First-principles data

formula & space group & method & result \\
\hline
PbV$_3$O$_6$(PO$_4$) & Pna2$_1$ & HSE06 hybrid DFT & cell volume 882.0 Å³; number of formula units Z 4 \\
intermetallic Nb$_4$WRe$_2$Ru & I4/mmm & r2SCAN meta-GGA & cell volume 260.2 Å³; number of atoms in the cell 16 \\